Within r2SCAN+rVV10, MnTe (10-12) [P6<sub>3</sub>/mmc] on a BaTiO<sub>3</sub> (100) [Amm2] substrate is found to have a work of separation of 0.88 J/m², a shortest interfacial contact distance of 2.11 Å and an interfacial dipole energy of 0.56 eV.

Within r2SCAN+rVV10, rhombohedral Pb<sub>4</sub>Bi<sub>2</sub>Po<sub>2</sub>S<sub>5</sub> (R-3m, no. 166) is found to have a NN Pb–S separation of 2.97 Å, a NN Bi–S separation of 3.01 Å and a NN Bi–Po separation of 3.10 Å.

Within PET-MAD-S 1.6 (machine-learned potential), hexagonal TiIrP (P-62m, no. 189) (remark: without LO-TO splitting) is found to have a highest Γ-point phonon frequency of 420 cm-1.

When KI (Fm-3m) is measured, the band gap is 6.2 eV (B1 (NaCl-type)). Within HISS, cubic KI (potassium iodide) (Fm-3m, no. 225) (on the r2SCAN+rVV10 structure) is found to have a calculated min. direct gap of 5.43 eV.